First-principles data

compound, symmetry, method, result
TaVCrRu, No. 216, r2SCAN meta-GGA, unit-cell volume 224.2 Å³; number of atoms in the cell 16
SrMn2N3, No. 63, r2SCAN meta-GGA, unit-cell volume (24 atoms) 331.4 Å³
ordered Sc0.5In0.5N, No. 8, PET-OMAD-S (machine-learned potential), unit-cell volume (24 atoms) 285.1 Å³; volume per atom 11.88 Å³
Mg2AgCl5, No. 63, r2SCAN+D3(BJ), unit-cell volume (32 atoms) 711.6 Å³
GeMoSe5, No. 4, r2SCAN+rVV10, unit-cell volume 1095 Å³; number of formula units Z 6; volume per atom 26.06 Å³
HfTi3N4, I4/mmm, DFT (PBEsol), unit-cell volume 158.5 Å³; number of formula units Z 2
ordered Na0.5Li1.5Te, No. 115, r2SCAN+D3(BJ), unit-cell volume (6 atoms) 149.0 Å³
antifluorite rubidium selenide, -, DFT (PBE), unit-cell volume (Z = 4) 531.9 Å³; volume per atom 44.33 Å³
K2Y2V3O10, No. 139, PBE+U, unit-cell volume (34 atoms) 436.2 Å³
NaAgAl2S2Te2, C2, PET-OMAD-S (machine-learned potential), unit-cell volume 409.1 Å³; number of atoms in the cell 16; volume per atom 25.57 Å³
CuFeCl3Br, No. 1, HSE06 hybrid DFT, unit-cell volume 178.5 Å³; number of atoms in the cell 6; volume per atom 29.76 Å³
InGaAsSb, No. 59, N12, unit-cell volume 174.5 Å³; number of formula units Z 2
Nb4VO12, No. 1, r2SCAN+U, unit-cell volume 214.7 Å³; number of formula units Z 1; volume per atom 12.63 Å³
Sr3PbTi2O9, No. 123, SevenNet-l3i5 (machine-learned potential), unit-cell volume (15 atoms) 200.5 Å³
Pd6InSb, No. 187, r2SCAN meta-GGA, unit-cell volume 128.4 Å³; number of atoms in the cell 8; volume per atom 16.05 Å³
ZnAlAsS, No. 8, DFT-LDA, unit-cell volume (Z = 2) 163.4 Å³